First-principles data

With r²SCAN, we obtain for Be3O4Sr (P-62c, no. 190) a unit cell volume of 162.6 Å³ and a number of atoms in the cell of 16. Calculations on Al2NP (P3m1) with GGA-PBE yield a unit cell volume of 61.14 Å³ and a number of atoms in the cell of 4. Calculations on Cu15Ga4Ge (P4/mmm) with r²SCAN yield a unit cell volume of 243.2 Å³, a number of formula units Z of 1 and a volume per atom of 12.16 Å³. Calculations on CrFe5N2Ti6 (R-3m, no. 166) with r²SCAN yield a unit cell volume (hexagonal axes, Z = 6) of 1042 Å³ and a volume per atom of 12.41 Å³. Calculations on SnCdZn2O4 (P3m1) with GGA-PBEsol yield a unit cell volume (8 atoms) of 114.6 Å³. With PET-OMat-S (machine-learned potential), we obtain for delta3-molybdenum mononitride a unit cell volume of 161.9 Å³ and a number of atoms in the cell of 16. Calculations on SrAu2In (R-3m) with SCAN yield a unit cell volume (hexagonal axes) of 299.2 Å³, a number of atoms in the cell of 12 and a volume per atom of 24.94 Å³. Calculations on CaMgSc4Se8 (F-43m) with GGA-PBEsol yield a unit cell volume of 1428 Å³ and a number of atoms in the cell of 56.